Computed values

When PtGe (platinum monogermanide) (#198) is calculated with HSE06 hybrid DFT, the volume of the unit cell is 129.7 Å³ and the number of atoms in the cell is 8. When GdBiO2Br2 (P4mm) is calculated with r²SCAN+rVV10, the cell volume (Z = 1) is 122.4 Å³. When zinc-blende SiGe (#216) is calculated with r2SCAN meta-GGA, the unit cell volume (8 atoms) is 171.3 Å³. We ran r²SCAN+SOC on CaIrSn3 (#107) and found that its volume of the unit cell is 251.4 Å³ and its number of formula units Z is 2. When Sr2IrO4 (P2/m) is calculated with HSE06 hybrid DFT, the cell volume (7 atoms) is 117.1 Å³. We ran r2SCAN meta-GGA on ZnIr2S4 (#227) and found that its cell volume is 999.0 Å³, its number of atoms in the cell is 56 and its volume per atom is 17.84 Å³. We ran PET-MAD-S 1.6 (machine-learned potential) on chalcopyrite cadmium silicon arsenide and found that its volume of the conventional unit cell (Z = 4) is 383.6 Å³. We ran r2SCAN meta-GGA on Zr5Sn4 (P63/mcm) and found that its cell volume (18 atoms) is 401.9 Å³. When cubic Pb2ScNbO6 (Fm-3m) is calculated with HSE06 hybrid DFT, the volume of the conventional unit cell (Z = 4) is 535.0 Å³ and the volume per atom is 13.38 Å³. We ran GFN1-xTB (tight binding) on Ge4CSi3 (#156) and found that its unit cell volume (8 atoms) is 162.5 Å³. We ran r²SCAN+rVV10 on K3NaZr2Te6 (#12) and found that its unit cell volume is 796.3 Å³, its number of formula units Z is 2 and its volume per atom is 33.18 Å³. We ran r²SCAN+rVV10 on CsCoTiO4 (Pmmn) and found that its unit cell volume is 400.4 Å³ and its number of atoms in the cell is 28. When AuGa4Sb (#166) is calculated with PET-MAD-S 1.6 (machine-learned potential), the unit cell volume (hexagonal axes) is 389.3 Å³ and the number of formula units Z is 3. When Sn3Ge5Si4C4 (#8) is calculated with PET-OMat-S (machine-learned potential), the unit-cell volume is 548.4 Å³, the number of atoms in the cell is 32 and the volume per atom is 17.14 Å³. We ran r2SCAN meta-GGA on O3-NaCoO2 (R-3m) and found that its unit cell volume (hexagonal axes, 12 atoms) is 111.3 Å³. When PbZn5S2Se4 (#8) is calculated with GGA-PBEsol, the cell volume V is 555.3 Å³ and the number of atoms in the cell is 24. When KNa2P (#225) is calculated with GGA-PBEsol, the conventional cell volume (Z = 4) is 368.7 Å³. When Tl2SrXeS2 (#166) is calculated with rev-vdW-DF2, the conventional cell volume (hexagonal axes) is 639.2 Å³ and the number of formula units Z is 3. We ran r2SCAN meta-GGA on La2Cu9Ti8Ru4O36 (#71) and found that its conventional cell volume is 1226 Å³ and its number of formula units Z is 2. We ran r²SCAN+rVV10 on Pa2CoSb4 (P-4m2) and found that its cell volume (Z = 1) is 166.8 Å³. We ran GGA-PBE on CdZn (#227) and found that its unit cell volume is 315.4 Å³ and its number of atoms in the cell is 16. We ran GGA-PBEsol on KSb (#14) and found that its volume of the conventional unit cell is 599.9 Å³, its number of formula units Z is 8 and its volume per atom is 37.49 Å³. When Nb3Br8 (R-3m) is calculated with PBE+D3(BJ), the unit cell volume (hexagonal axes) is 1660 Å³ and the number of formula units Z is 6. We ran DFT-LDA on Cs2PbSnI6 (#83) and found that its unit cell volume (Z = 1) is 440.8 Å³. When AlN (aluminum nitride) is calculated with GGA-PBEsol, the cell volume (Z = 2) is 41.92 Å³ and the volume per atom is 10.48 Å³. When HfSe2Br2 (C2/m) is calculated with HSE06+D3, the cell volume is 557.7 Å³, the number of formula units Z is 4 and the volume per atom is 27.88 Å³. We ran SevenNet-0+D3(BJ) (machine-learned potential) on RhAlBr6 (#5) and found that its conventional cell volume (Z = 2) is 429.1 Å³. When La2AlCrO6 (#148) is calculated with r²SCAN+U, the cell volume (hexagonal axes) is 340.5 Å³ and the number of atoms in the cell is 30. We ran r2SCAN meta-GGA on Ac6ReO12 (#148) and found that its volume of the conventional unit cell (hexagonal axes) is 1003 Å³ and its number of formula units Z is 3. We ran HSE06 hybrid DFT on V2MoMn (#123) and found that its cell volume is 51.46 Å³, its number of atoms in the cell is 4 and its volume per atom is 12.86 Å³. We ran r2SCAN meta-GGA on SiSn (#216) and found that its cell volume V is 217.7 Å³ and its number of formula units Z is 4. We ran SevenNet-0 (machine-learned potential) on BeTe (beryllium telluride) (#136) and found that its volume of the conventional unit cell is 190.7 Å³ and its number of atoms in the cell is 8.